Simulation summary

At the r2SCAN+rVV10 level, a film of cubic Hg₃S₂Cl₂(100) on tetragonal GeO₂(100) shows an ideal work of separation of 0.45 J/m², a shortest interatomic distance across the interface of 2.51 Å and an interface dipole (ID) of -1.22 eV.

According to r2SCAN+rVV10, ClSTl₃ (C2/m, No. 12) has a convex hull distance ΔE_hull of 60 meV/atom, a cohesive energy (E_coh) of 2.97 eV/atom, a mass density of 7.58 g/cm^3 and a formation energy per atom including spin-orbit coupling of -0.603 eV/atom.

At the r²SCAN level, the (101̄1) face of La₅O₁₃Si₃ (P6₃/m, No. 176) (outermost layer half a layer of O, subsurface La, O, half a layer of O and LaSiO) shows an isotropic part of the surface stress tensor (positive for tension) of 0.9 N/m.

At the PET-OMat-S (machine-learned potential) level, vanadium substituting for tungsten (next to 3 S and 3 Te) in ordered TaWS₃.₅Te₀.₅ (P3m1, No. 156) (substituted fraction x = 1/8) (remark: doubtful: it includes the strain energy of another functional's geometry) shows a substitution energy of -0.52 eV.

At the r2SCAN+rVV10 shifted to the HSE06 gap level, CaClI (C2/m, No. 12) shows a long-wavelength refractive index of 1.81, an electronic dielectric constant of 3.28, an index of refraction n for 589 nm light of 1.85, a static electronic birefringence of 0.025, a 589 nm birefringence of 0.028 and an Abbe value of 31.

According to r2SCAN+U, La₅Mo₂O₁₂ (P1, No. 1) has a phonon free energy Fph(50 K) of 56 meV/atom, a phonon free energy Fph(100 K) of 54 meV/atom, a phonon free energy Fph(200 K) of 43 meV/atom, a phonon free energy Fph(298 K) of 24 meV/atom, a phonon free energy Fph(600 K) of -72 meV/atom and a phonon free energy Fph(1000 K) of -257 meV/atom.

According to r²SCAN, Ti5C4O (C2/m) has a modulus of rigidity of 192 GPa, a Young's modulus of elasticity of 460 GPa, a Poisson's ratio of 0.20, a mass density of 5.01 g/cm^3, a bulk modulus B of 255 GPa and an elastic anisotropy (universal index) of 0.00.

At the r2SCAN+U+rVV10 level, CeCl₈MnNa₂ (P2/m, No. 10) shows a μ_Ce of 0.09 Bohr magnetons and a μ_Mn of 4.38 Bohr magnetons.